| crystal | space group | theory | mean atomic volume [A^3/atom] |
|---|---|---|---|
| ZnNi5 | Cmmm | GGA-PBEsol | 11 |